Simulation summary

According to rVV10, S$_4$SnW (P-6m2) has a unit cell volume of 124.6 Å³, a number of formula units Z of 1 and a volume per atom of 20.76 Å³. At the optB88-vdW level, Al$_2$LiNaO$_4$ (C222$_1$) shows a unit-cell volume (32 atoms) of 379.8 Å³. At the PET-OMat-S (machine-learned potential) level, MoSnTi$_2$ (P4$_2$/mmc) shows a unit cell volume (8 atoms) of 138.7 Å³ and a volume per atom of 17.34 Å³. At the r2SCAN level, LiRhTaTl (F-43m) shows a unit cell volume of 256.5 Å³ and a number of formula units Z of 4. At the vdW-DF2 level, BC8 Si shows a cell volume of 323.2 Å³, a number of atoms in the cell of 16 and a volume per atom of 20.20 Å³. According to r2SCAN, cubic NNb has a cell volume (Z = 4) of 85.84 Å³. According to PBEsol+U, CrMgO$_4$ (Cmcm) has a unit cell volume (24 atoms) of 293.0 Å³. At the r2SCAN level, C$_9$Ta$_6$Yb$_4$ (P2/m) shows a unit cell volume of 247.0 Å³ and a number of formula units Z of 1. At the HSE06 level, scheelite-type Mo$_2$NaO$_8$Y (I-4) shows a unit cell volume of 305.0 Å³ and a number of formula units Z of 2. At the r²SCAN+rVV10 level, Br$_6$GeMgRb$_2$ (P-3m1) shows a cell volume of 316.4 Å³ and a number of atoms in the cell of 10. At the r²SCAN+rVV10 level, C$_{18}$H$_{36}$La$_2$O$_{18}$S$_6$ (P-1) shows a conventional cell volume (Z = 1) of 785.6 Å³. At the r²SCAN+SOC level, Mo$_3$Ti (Cmmm) shows a cell volume V of 125.8 Å³, a number of formula units Z of 2 and a volume per atom of 15.73 Å³. At the r2SCAN level, Mo$_2$N$_5$Y (C2/c) shows a unit cell volume of 691.2 Å³, a number of formula units Z of 8 and a volume per atom of 10.80 Å³. At the PET-MAD-S 1.6 (machine-learned potential) level, BrFRb (I4/mmm) shows a unit cell volume (12 atoms) of 320.5 Å³. At the PBE level, LaO$_2$Rb (R-3m) shows a cell volume (hexagonal axes, 12 atoms) of 242.0 Å³. At the MACE-MPA-0 (machine-learned potential) level, Ba$_3$O$_6$Pd$_2$Sr (C2) shows a unit cell volume of 421.4 Å³ and a number of formula units Z of 2. At the SevenNet-0+D3(BJ) (machine-learned potential) level, scheelite LuNbO$_4$ (I4$_1$/a) shows a unit cell volume of 284.7 Å³ and a number of atoms in the cell of 24. At the PET-OMat-S (machine-learned potential) level, Al$_2$CuNi (P4/mmm) shows a conventional cell volume of 50.11 Å³, a number of formula units Z of 1 and a volume per atom of 12.53 Å³. At the PBEsol level, Ga$_4$Hf$_{12}$N$_9$Y$_6$ (C2/m) shows a unit cell volume of 991.4 Å³ and a number of atoms in the cell of 62. At the r2SCAN level, Cu$_2$Ni$_3$Ti$_2$ (C2/m) shows a unit cell volume of 169.5 Å³, a number of atoms in the cell of 14 and a volume per atom of 12.11 Å³. At the r²SCAN+SOC level, La3Y3Hg3Mg2Al (Imm2) shows a volume of the conventional unit cell of 667.5 Å³ and a number of atoms in the cell of 24. According to MACE-MPA-0 (machine-learned potential), AlO$_3$Y (R-3) has a conventional cell volume (hexagonal axes, 30 atoms) of 346.6 Å³. According to r²SCAN+rVV10, Ag3TeI (Pmmn) has a conventional cell volume (10 atoms) of 263.2 Å³. At the r²SCAN+rVV10 level, MgMnTe$_2$ (Pnnm) shows a conventional cell volume (Z = 2) of 201.7 Å³. According to r²SCAN+rVV10, Mn3Si (Fm-3m) has a conventional cell volume of 178.4 Å³ and a number of atoms in the cell of 16. According to r2SCAN, Ge$_2$PtSbSr (I4mm) has a unit-cell volume of 228.0 Å³ and a number of atoms in the cell of 10. At the MS2 level, GeSi$_3$ (P-4m2) shows a unit cell volume of 82.87 Å³ and a number of formula units Z of 1. At the SevenNet-0 (machine-learned potential) level, La$_3$OTi (Pm-3m) shows a conventional cell volume of 135.5 Å³ and a number of formula units Z of 1. At the r²SCAN+rVV10 level, Br$_3$Lu (P6$_3$/mmc) shows a unit-cell volume of 292.2 Å³, a number of atoms in the cell of 8 and a volume per atom of 36.52 Å³. According to r2SCAN, orthorhombic Bi$_2$O$_5$Si (Cmc2$_1$) has a volume of the conventional unit cell of 446.7 Å³ and a number of atoms in the cell of 32. According to PBEsol, BInN$_2$ (P-6m2) has a unit cell volume of 46.03 Å³, a number of formula units Z of 1 and a volume per atom of 11.51 Å³. According to r²SCAN+U, Na6FeCl8 (Fm-3m) has a volume of the conventional unit cell of 1384 Å³ and a number of formula units Z of 4.